Calculated properties

NbSn2S3Se3 (space group R3), at 2 GPa | r²SCAN+rVV10 | reflectance at 589 nm 30.47 % | refractive index at 589 nm 3.017 | extinction coefficient at 589 nm 1.105 | refractive index at 193 nm 1.939 | extinction coefficient at 193 nm 2.294
BaSrZn₂Si₂ (space group #99) | r²SCAN+rVV10 | reflectance at 589 nm 51.66 % | refractive index at 589 nm 4.931 | extinction coefficient at 589 nm 2.371 | refractive index at 193 nm 0.839 | extinction coefficient at 193 nm 1.851
MoIr (space group #221) | r²SCAN | reflectance at 589 nm 64.59 % | refractive index at 589 nm 2.443 | refractive index at 193 nm 1.036
Rb₂HgF₆ (space group #225) | GGA-PBEsol | reflectance at 589 nm 4.806 % | refractive index at 589 nm 1.387 | refractive index at 193 nm 1.626 | extinction coefficient at 193 nm 0.198
tantalum phosphide (space group #109) | WC | reflectance at 589 nm 48.98 % | refractive index at 589 nm 4.248 | extinction coefficient at 589 nm 2.401 | refractive index at 193 nm 2.489 | extinction coefficient at 193 nm 2.736
ZrCu₂Si (space group #194) | r²SCAN | reflectance at 589 nm 55.54 % | refractive index at 589 nm 4.428 | extinction coefficient at 589 nm 3.221 | refractive index at 193 nm 1.762 | extinction coefficient at 193 nm 2.352
Sr₂BaBN₃ (space group #123) | GGA-PBEsol | reflectance at 589 nm 20.35 % | refractive index at 589 nm 2.532 | extinction coefficient at 589 nm 0.490 | refractive index at 193 nm 2.102 | extinction coefficient at 193 nm 1.279
CaFeSb₂O₆ (space group #146), on the lattice of CaFeBi2O6 | GGA-PBEsol | reflectance at 589 nm 20.26 % | refractive index at 589 nm 2.422 | extinction coefficient at 589 nm 0.662 | refractive index at 193 nm 1.970 | extinction coefficient at 193 nm 1.411
HfZrI₄Cl₂ (space group #5), -1% biaxial strain in the (001) plane | r²SCAN+D3(BJ) | reflectance at 589 nm 11.12 % | refractive index at 589 nm 1.998 | extinction coefficient at 589 nm 0.065 | refractive index at 193 nm 2.119 | extinction coefficient at 193 nm 0.933
Al (space group Pa-3) | GGA-PBEsol | reflectance at 589 nm 94.41 % | refractive index at 589 nm 0.759 | extinction coefficient at 589 nm 7.157 | refractive index at 193 nm 0.087 | extinction coefficient at 193 nm 2.159; vs observed: Al (Fm-3m): refractive index = 0.4 (at 400 nm)
BaLaTi2N5 (space group P4/mmm) | BEEF-vdW | reflectance at 589 nm 28.72 % | refractive index at 589 nm 2.938 | extinction coefficient at 589 nm 0.990 | refractive index at 193 nm 2.036 | extinction coefficient at 193 nm 1.236
VCr₂ (space group #11), on the lattice of VMo2 | rMS-RPBEl | reflectance at 589 nm 61.73 % | refractive index at 589 nm 4.375 | extinction coefficient at 589 nm 4.104 | refractive index at 193 nm 0.765 | extinction coefficient at 193 nm 2.476
ReNiSn (space group #215), at 5 GPa | GGA-PBEsol (remark: doubtful) | reflectance at 589 nm 55.43 % | refractive index at 589 nm 3.858 | extinction coefficient at 589 nm 3.321 | refractive index at 193 nm 1.351 | extinction coefficient at 193 nm 2.534
MgHg₃Se₂Te₂ (space group #35), on the lattice of MgCd3Se2Te2 | GGA-PBEsol | reflectance at 589 nm 34.84 % | refractive index at 589 nm 3.296 | refractive index at 193 nm 1.682 | extinction coefficient at 193 nm 2.181